DFT results

Formula & Space group & System & Theory & Remark & Magnetic moment [μB/atom] \\
\hline
CaEuPb2 & #123 & - & r2SCAN meta-GGA & - & 0.00 \\
Ca12YFe3Al4Zr8Si4O48 & #5 & - & r2SCAN+U & the magnetic order is undecided & 0.06 \\
wurtz-stannite Ag2CdSiS4 & - & - & r2SCAN meta-GGA & - & 0.00 \\
MnGe2 & #12 & - & HSEsol & - & 0.33 \\
PuGa & #139 & - & v2-sregTM & - & 2.71 \\
L12 Ni3In & - & - & rVV10 & - & 0.18 \\
GdInPo2 & R-3m & - & r2SCAN+rVV10 & - & 0.00 \\
La8Sn3Bi3 & C2 & - & r2SCAN+rVV10 & - & 0.18 \\
Nb2V2W & Cmcm & - & r2SCAN meta-GGA & - & 0.00 \\
Nb2VC & #194 & - & optB86b-vdW & - & 0.42 \\
GeSb4S8 & #216 & - & r2SCAN+rVV10 & - & 0.00 \\
Na3NpF7 & Cm & - & r2SCAN meta-GGA & - & 0.27 \\
PuAm6O12 & #148 & - & r2SCAN+U & - & 1.58 \\
RhPd7Cu4 & #2 & - & r2SCAN meta-GGA & - & 0.15 \\
V3TeI4Br3 & #1 & - & r2SCAN+U+rVV10 & - & 0.55 \\
TiW & #65 & - & DFT (PBEsol) & - & 0.00 \\
Zn2SiO4-III & Pnma & - & r2SCAN meta-GGA & - & 0.00 \\
D019 Fe3Ga & - & - & DFT (PBEsol) & - & 1.58 \\
TiAu2 & #139 & uniaxially strained by +2.4% along [100] & PBEsol+SOC & - & 0.11 \\
Cu2Ru3O8 & #12 & - & r2SCAN meta-GGA & - & 0.00 \\
La2FeAlO6 & #87 & (001)-plane biaxial strain: -1.5% & r2SCAN meta-GGA & not the ground state; doubtful: two programs disagree under PBEsol & 0.50 \\
LiGd2IrO6 & #14 & - & r2SCAN meta-GGA & - & 1.20 \\
Mg2Au & #62 & - & r2SCAN meta-GGA & - & 0.00 \\
Cr3AgO8 & #12 & - & DFT (PBEsol) & - & 0.25 \\
La4Si2Sb & I-42d & - & r2SCAN meta-GGA & - & 0.00 \\
Ca5Y & #8 & - & r2SCAN meta-GGA & - & 0.00 \\
Ca2Co2AlC & #71 & - & r2SCAN meta-GGA & - & 0.00 \\
La2Ni2O5 & #15 & - & r2SCAN+U & - & 0.00 \\
LaCo2Sn2B & P4/mmm & - & AM05 & - & 0.30 \\
TbCu3FeTi3O12 & #148 & - & r2SCAN+U & 4f moments left out & 0.10 \\
Cs2LiAgF6 & #164 & - & r2SCAN meta-GGA & - & 0.20 \\
WMoCo6 & #25 & - & r2SCAN meta-GGA & - & 0.00 \\